{"compound": "junction between In0.25Al0.75As0.6875Sb0.3125 and InAlAs (In fraction 0.4375) on In0.5Al0.5As(001)", "method": "HSE06 + spin-orbit coupling", "conduction-band edge of the second layer above that of the first layer [eV]": -0.336, "valence-band edge of the first layer above that of the second layer [eV]": 0.308, "calculated energy gap of the first layer [eV]": 1.572, "calculated energy gap of the second layer [eV]": 1.544}
{"compound": "Si0.53125Ge0.375Sn0.09375/Ge on Si0.5Ge0.5(110)", "method": "HSE06 + spin-orbit coupling", "conduction-band edge of the second layer above that of the first layer [eV]": 0.216, "valence-band edge of the first layer above that of the second layer [eV]": -0.330, "calculated energy gap of the first layer [eV]": 0.663, "calculated energy gap of the second layer [eV]": 0.548}
{"compound": "junction between ZnCdS (Zn fraction 0.1875) and Ge on Ge(110)", "method": "HSE06 + spin-orbit coupling", "remark": "this method failed a lab check: barrier for electrons", "conduction-band edge of the second layer above that of the first layer [eV]": 0.381}
{"compound": "Si0.9375Sn0.0625/Si0.875Ge0.125 on Si(001)", "method": "HSE06 + spin-orbit coupling", "conduction-band edge of the second layer above that of the first layer [eV]": 0.0527, "valence-band edge of the first layer above that of the second layer [eV]": 0.123, "calculated energy gap of the first layer [eV]": 0.846, "calculated energy gap of the second layer [eV]": 1.02}
{"compound": "junction between InAsP (P fraction 0.375) and InGaAs (In fraction 0.8125) on InAs(001)", "method": "HSE06 + spin-orbit coupling", "conduction-band edge of the second layer above that of the first layer [eV]": -0.151, "valence-band edge of the first layer above that of the second layer [eV]": -0.144, "calculated energy gap of the first layer [eV]": 0.558, "calculated energy gap of the second layer [eV]": 0.262}
{"compound": "junction between Al0.875Ga0.125As0.9375P0.0625 and SiGe (Ge fraction 0.96875) on Ge(110)", "method": "HSE06 + spin-orbit coupling", "remark": "this method failed a lab check: barrier for electrons", "conduction-band edge of the second layer above that of the first layer [eV]": -0.068}
{"compound": "β-Al0.5Ga1.5O3/β-Al1.25Ga0.75O3 on β-Al0.5Ga1.5O3(001)", "method": "a dielectric-dependent hybrid + spin-orbit coupling", "conduction-band edge of the second layer above that of the first layer [eV]": 0.762, "calculated energy gap of the first layer [eV]": 5.547, "calculated energy gap of the second layer [eV]": 6.495}
{"compound": "junction between In0.1875Al0.4375Ga0.375N and GaN on GaN(10−10)", "method": "HSE06 + spin-orbit coupling", "conduction-band edge of the second layer above that of the first layer [eV]": 0.043, "calculated energy gap of the first layer [eV]": 3.281, "calculated energy gap of the second layer [eV]": 3.222}